Ru$_{5}$NbTi$_{6}$ (space group Immm) / DFT (r2SCAN) / permittivity at 633 nm (ε1) 8.2 / permittivity at 633 nm (ε2) 40